Simulation summary

crystal & method & binding energy per atom relative to free atoms [eV/atom] & lab value \\
\hline
CdCl2-type NiI2 & r²SCAN & 2.72 & cohesive energy 2.48 eV per atom (heats of formation) \\